When TaVGeC (No. 186) is calculated with r2SCAN, the zz component of the Ta electric-field-gradient tensor in its principal axis system is 4.08 ×10²¹ V/m², the electric field gradient asymmetry η at the tantalum nucleus is 0.00, the magnitude of e²qQ/h at the Ta site is 313 MHz, the Ta NQR frequency ν_NQR (highest line) is 67.0 MHz, the zz component of the V electric-field-gradient tensor in its principal axis system is -0.17 ×10²¹ V/m² and the electric field gradient asymmetry η at the vanadium nucleus is 0.00.
When VFeAu (No. 107) is calculated with r2SCAN, the L* value is 81, the CIE a* is -3, the b* value is 6 and the C*ab is 7.
When AgCu2PS4 (No. 31) is calculated with r2SCAN, the longitudinal e_max is 0.29 C/m2, the piezoelectric coefficient d33 maximized over crystal orientation is 3.3 pC/N, the largest piezoelectric shear constant d is 5.6 pC/N, the unsigned hydrostatic piezo coefficient dh is 0.3 pC/N, the effective g33 along the optimum direction is 38.7 mV m/N and the (k_t²)_max is 0.7 %.
We ran r2SCAN + SOC on hole transport in ordered CdTe0.875Se0.125 (No. 216) (remark: The undoped crystal's own electrons and holes change the coefficient by 10 μV/K or more up to 10¹⁸ per cm³ at 900 K, and the second set's often at heavier doping and lower temperature too. Those values hang on the gap, and on giving electrons and holes the same relaxation time. r2SCAN usually makes a gap too narrow. HSE06 gives these bands a gap of 1.12 eV) and found that its thermoelectric power at 300 K and a carrier density of 1e+18 cm⁻³ is 473 μV/K, its thermoelectric power at 300 K and a carrier density of 1e+19 cm⁻³ is 278 μV/K, its thermoelectric power at 300 K and a carrier density of 1e+20 cm⁻³ is 112 μV/K and its thermoelectric power at 300 K and a carrier density of 1e+21 cm⁻³ is 30 μV/K.